First-principles data

Task: estimate the PBEsol+DMFT result for a (101) slab of BaRuP (P4/nmm, no. 129) (film thickness 3.7 Å).
Answer: linear specific heat coefficient γ 7.071 mJ/(mol K²)

Q: What does PBEsol+DMFT give for Sc2FeGaC (P4/mmm, no. 123)?
A: The linear specific heat coefficient γ is 10.785 mJ/(mol K²).

Q: What does PBEsol+DMFT give for IrRhZnAl (F-43m, no. 216) ((110) in-plane biaxial strain of -2.4%)?
A: The linear specific heat coefficient γ is 2.340 mJ/(mol K²).

Q: What does PBEsol+DMFT give for Fe3B (triiron boride) (I-42m, no. 121) ((001) in-plane biaxial strain of -3%)?
A: The linear specific heat coefficient γ is 34.240 mJ/(mol K²).

Q: What does PBEsol+DMFT give for Rh2Co3 (R-3m, no. 166)?
A: The linear specific heat coefficient γ is 60.90 mJ/(mol K²).

Task: estimate the PBEsol+DMFT result for Hf2VZn (P4/mmm, no. 123).
Answer: linear specific heat coefficient γ 24.116 mJ/(mol K²)

Task: estimate the PBEsol+DMFT result for Ti4Ag5Au (Amm2, no. 38).
Answer: linear specific heat coefficient γ 49.48 mJ/(mol K²)

Q: What does PBEsol+DMFT give for TiBi (P213)?
A: The linear specific heat coefficient γ is 4.282 mJ/(mol K²).

Task: estimate the PBEsol+DMFT result for MoAl5 (R32, no. 155).
Answer: linear specific heat coefficient γ 3.972 mJ/(mol K²)

Q: What does PBEsol+DMFT give for a (110) slab of Ru2CoNi2Al5 (P4/mmm, no. 123) (film thickness 6.2 Å)?
A: The linear specific heat coefficient γ is 19.33 mJ/(mol K²).

Task: estimate the PBEsol+DMFT result for Ni2S (Cmcm, no. 63) (in the unit cell of Ni2Se).
Answer: linear specific heat coefficient γ 11.985 mJ/(mol K²)

Task: estimate the PBEsol+DMFT result for PdAu2 (Fmmm, no. 69).
Answer: linear specific heat coefficient γ 2.001 mJ/(mol K²)